Within r2SCAN, Hf<sub>2</sub>Ti<sub>3</sub>MoSi<sub>4</sub> (#6) is found to have a unit cell volume of 158.7 Å³, a number of formula units Z of 1 and a volume per atom of 15.87 Å³. B20 cobalt monosilicide (#198) was studied in r²SCAN+rVV10, where its unit cell volume equals 83.76 Å³ and its number of atoms in the cell equals 8. rock-salt GeS (Fm-3m) was studied in PBEsol, where its unit cell volume equals 151.4 Å³ and its number of formula units Z equals 4. Ba<sub>2</sub>NF (#166) was studied in r2SCAN, where its unit cell volume (hexagonal axes, Z = 3) equals 275.3 Å³. Li<sub>4</sub>CaMg<sub>4</sub> (#139) was studied in r2SCAN, where its unit cell volume equals 418.0 Å³ and its number of atoms in the cell equals 18. Within HSE06, MnGa (#63) is found to have a unit cell volume (8 atoms) of 128.4 Å³ and a volume per atom of 16.05 Å³. Sr<sub>3</sub>Pt<sub>2</sub>Ga<sub>4</sub> (#12) was studied in r2SCAN, where its unit cell volume equals 443.0 Å³ and its number of formula units Z equals 2. Within SCAN, L21 YAu<sub>2</sub>In is found to have a unit cell volume of 330.0 Å³, a number of formula units Z of 4 and a volume per atom of 20.63 Å³. Within HSE06, ScPd4Au (F-43m) is found to have a unit cell volume of 398.7 Å³, a number of formula units Z of 4 and a volume per atom of 16.61 Å³. Within N12, ordered Sr<sub>0.5</sub>Ca<sub>1.5</sub>Ag<sub>3</sub>Ge (#160) (remark: doubtful: it relaxed to a cell whose proportions differ from the given one's by over 8%) is found to have a unit cell volume (hexagonal axes, 36 atoms) of 780.3 Å³ and a volume per atom of 21.68 Å³. Within r2SCAN, Cs<sub>2</sub>GdMn(CN)<sub>6</sub> (#225) is found to have a unit cell volume (Z = 4) of 1282 Å³. PdPt<sub>2</sub>Al<sub>3</sub> (#123) was studied in HSE06, where its unit cell volume equals 86.00 Å³ and its number of atoms in the cell equals 6.